Compound	Space group	Method	Result
caesium hexachloroniobate(V)	R-3m	PET-MAD-S 1.6 (machine-learned potential)	cell volume V (hexagonal axes, 24 atoms) 768.2 Å³
Na2NiAlO4	P-1	r²SCAN+U	cell volume V 76.72 Å³; number of atoms in the cell 8; volume per atom 9.590 Å³
Ca2CN2H2	P-3m1	hybrid DFT (HSE06)	cell volume V (Z = 1) 98.45 Å³
Lu2In2Se5S	Cm	r²SCAN+D3(BJ)	cell volume V (20 atoms) 546.0 Å³
Mg3Se2S	Cmc21	PET-OMat-S (machine-learned potential)	cell volume V 613.9 Å³; number of formula units Z 4; volume per atom 25.58 Å³
FeScGeSe5	P21/m	r²SCAN+rVV10	cell volume V 1946 Å³; number of formula units Z 10
ordered ZnSe0.5S0.5	Cm	SevenNet-l3i5 (machine-learned potential)	cell volume V 351.6 Å³; number of atoms in the cell 16
KPd2Cd2	I4/mmm	DFT (r2SCAN)	cell volume V (10 atoms) 233.2 Å³